| compound | symmetry | functional | result |
|---|---|---|---|
| Ca2SbI | I41/amd | rev-vdW-DF2 | theoretical density 4.08 g/cm³; decomposition energy ΔEd (compound minus competing phases) 23 meV/atom |
| Cu3Au-type Au3Li | - | r2SCAN meta-GGA | theoretical density 15.23 g/cm³; decomposition energy ΔEd (compound minus competing phases) -25 meV/atom; energy of cohesion 3.33 eV/atom; electronic density of states at the Fermi level N(EF) 0.29 per eV per atom |